DFT results

With r2SCAN meta-GGA, we obtain for A15 Nb3Pt [Pm-3n] a distance to the convex hull of 0.0 meV atom⁻¹, an energy of cohesion of 6.70 eV per atom, a density of states at the Fermi level of 1.36 per eV per atom, a bare Sommerfeld coefficient of 12.80 mJ/(mol K²), a crystal density of 11.38 g/cm^3 and a formation energy per atom including spin-orbit coupling of -0.467 eV per atom. In the lab, it shows a density of 11.5 g/cm³.

With PBEsol+DMFT, we obtain for trigonal NbMoSeTe3 [P3m1] (+3% biaxial strain in (0001), no Poisson relaxation) a Sommerfeld parameter γ of 11.694 mJ/(mol K²).

With PBEsol+DMFT, we obtain for cubic ruthenium silicide Ru11Si5 [Pm-3m] a Sommerfeld parameter γ of 68.06 mJ/(mol K²).

With r2SCAN meta-GGA, we obtain for rhombohedral Ba2La2ZnW2O12 [R-3] a constant-volume heat capacity at 50 K of 91 J/(mol K), a constant-volume heat capacity at 100 K of 198 J/(mol K), a constant-volume heat capacity at 200 K of 319 J/(mol K), a constant-volume heat capacity at 298 K of 380 J/(mol K), a constant-volume heat capacity at 600 K of 445 J/(mol K) and a constant-volume heat capacity at 1000 K of 464 J/(mol K).

With PBEsol+DMFT, we obtain for monoclinic Ti2TaW5 intermetallic [C2/m] (+1.5% isotropic strain within the (001) plane) a Sommerfeld parameter γ of 17.488 mJ/(mol K²).

With DFT (PBEsol), we obtain for tetragonal yttrium gold silicide YAu2Si2 [I4/mmm] a softest optical mode frequency at q = 0 (negative if unstable) of 52.62 cm⁻¹, a mean linear thermal expansivity at 300 K of 12.86 ppm/K, a heat-capacity-weighted average of the mode Grüneisen parameters at 300 K of 2.323, a Cp (300 K) of 119.25 J/(mol K) and an entropy at 298.15 K of 184.50 J/(mol K).

Calculations on orthorhombic Ag3Au2Zn3 intermetallic [Pmmm] with r2SCAN meta-GGA yield a distance to the convex hull of 26 meV atom⁻¹, an energy of cohesion of 2.60 eV per atom, a density of states at the Fermi level of 0.25 per eV per atom, a bare Sommerfeld coefficient of 4.80 mJ/(mol K²), a crystal density of 11.82 g/cm^3 and a formation energy per atom including spin-orbit coupling of -0.121 eV per atom.

With r2SCAN+rVV10, we obtain for monoclinic Pa6P2Te3S [C2/m] a distance to the convex hull of 28 meV atom⁻¹, an energy of cohesion of 6.08 eV per atom, a density of states at the Fermi level of 1.61 per eV per atom, a bare Sommerfeld coefficient of 45.6 mJ/(mol K²), a crystal density of 10.39 g/cm^3 and a formation energy per atom including spin-orbit coupling of -1.203 eV per atom.

Calculations on rhombohedral yttrium palladium germanide YPdGe2 [R-3m] with r2SCAN meta-GGA yield a distance to the convex hull of 60 meV atom⁻¹, an energy of cohesion of 4.74 eV per atom, a density of states at the Fermi level of 0.29 per eV per atom, a bare Sommerfeld coefficient of 2.72 mJ/(mol K²) and a crystal density of 7.35 g/cm^3.

With r2SCAN meta-GGA, we obtain for Pd2In3 with Co on 2 of 8 Pd sites (remark: it fails the test of stability) a relative volume of formation of -8.72 %, a formation enthalpy ΔHf of -0.3919 eV/atom and an energy with respect to the most stable combination of other phases of 0.0548 eV/atom.

Calculations on tetragonal lanthanum magnesium silicide LaMg6Si2 [P4/mmm] with r2SCAN meta-GGA yield a distance to the convex hull of 16 meV atom⁻¹, an energy of cohesion of 2.89 eV per atom, a density of states at the Fermi level of 0.27 per eV per atom, a bare Sommerfeld coefficient of 5.67 mJ/(mol K²) and a crystal density of 2.86 g/cm^3.

Calculations on YNiSiC [P4/nmm] with r2SCAN meta-GGA yield a distance to the convex hull of 63 meV atom⁻¹, an energy of cohesion of 5.90 eV per atom, a density of states at the Fermi level of 0.36 per eV per atom, a bare Sommerfeld coefficient of 3.36 mJ/(mol K²) and a crystal density of 5.42 g/cm^3.

Calculations on Mg2Pt2Al [C2/c] with r2SCAN meta-GGA yield a distance to the convex hull of 50 meV atom⁻¹, an energy of cohesion of 4.55 eV per atom, a density of states at the Fermi level of 0.23 per eV per atom, a bare Sommerfeld coefficient of 2.70 mJ/(mol K²), a crystal density of 8.78 g/cm^3 and a formation energy per atom including spin-orbit coupling of -0.857 eV per atom.

Calculations on amorphous Hf76Ti24 oxide with r2SCAN+rVV10 (remark: a learned potential made the glass) yield a S_vib(300 K) of 2.35 k_B per atom and a zero-point energy per atom of 69.5 meV atom⁻¹.

With r2SCAN meta-GGA, we obtain for La2Ni4RhSb3 [P-4m2] a distance to the convex hull of 80 meV atom⁻¹, an energy of cohesion of 4.60 eV per atom, a density of states at the Fermi level of 0.93 per eV per atom, a bare Sommerfeld coefficient of 22.0 mJ/(mol K²), a crystal density of 8.47 g/cm^3 and a formation energy per atom including spin-orbit coupling of -0.647 eV per atom.

Calculations on Ca3Al2Si3 [Cmcm] with r2SCAN meta-GGA yield a distance to the convex hull of 88 meV atom⁻¹, an energy of cohesion of 3.83 eV per atom, a density of states at the Fermi level of 0.36 per eV per atom, a bare Sommerfeld coefficient of 6.80 mJ/(mol K²) and a crystal density of 2.36 g/cm^3.

With PBEsol+DMFT, we obtain for Ti2InGa [P4/mmm] a Sommerfeld parameter γ of 10.232 mJ/(mol K²).

Calculations on tetragonal Nb4MnPt5 intermetallic [P4/mmm] with r2SCAN meta-GGA yield a distance to the convex hull of 3 meV atom⁻¹, an energy of cohesion of 6.45 eV per atom, a density of states at the Fermi level of 0.42 per eV per atom, a bare Sommerfeld coefficient of 9.9 mJ/(mol K²), a crystal density of 14.67 g/cm^3 and a formation energy per atom including spin-orbit coupling of -0.708 eV per atom.

Calculations on Y2CuGeBi [P63/mmc] with r2SCAN meta-GGA yield a distance to the convex hull of 25 meV atom⁻¹, an energy of cohesion of 4.55 eV per atom, a density of states at the Fermi level of 0.21 per eV per atom, a bare Sommerfeld coefficient of 2.50 mJ/(mol K²), a crystal density of 7.29 g/cm^3 and a formation energy per atom including spin-orbit coupling of -0.878 eV per atom.

With r2SCAN meta-GGA, we obtain for tetragonal lanthanum rhodium zinc boride LaRh2Zn2B [P4/mmm] a distance to the convex hull of 50 meV atom⁻¹, an energy of cohesion of 4.62 eV per atom, a density of states at the Fermi level of 0.25 per eV per atom, a bare Sommerfeld coefficient of 3.48 mJ/(mol K²) and a crystal density of 8.21 g/cm^3.

With PBEsol+DMFT, we obtain for a two-dimensional crystal of rhombohedral zirconium niobium selenide Zr3NbSe8 [R-3m] (1L) a Sommerfeld parameter γ of 17.46 mJ/(mol K²).

Calculations on orthorhombic Ti2W10Al3Cu intermetallic [Fmm2] (+1.5% isotropic strain within the (001) plane) with PBEsol+DMFT yield a Sommerfeld parameter γ of 32.02 mJ/(mol K²).

With r2SCAN+rVV10, we obtain for monoclinic promethium yttrium indium telluride PmY2In3Te6 [C2/m] (remark: 4f levels left out) a distance to the convex hull of 26 meV atom⁻¹, a density of states at the Fermi level of 0.016 per eV per atom, a bare Sommerfeld coefficient of 0.5 mJ/(mol K²), a crystal density of 5.89 g/cm^3 and a formation energy per atom including spin-orbit coupling of -1.133 eV per atom.

Calculations on orthorhombic vanadium aluminum antimonide V12Al3Sb [Pmmm] with r2SCAN meta-GGA yield a distance to the convex hull of 84 meV atom⁻¹, an energy of cohesion of 4.53 eV per atom, a density of states at the Fermi level of 1.22 per eV per atom, a bare Sommerfeld coefficient of 45.9 mJ/(mol K²), a crystal density of 5.98 g/cm^3 and a formation energy per atom including spin-orbit coupling of -0.193 eV per atom.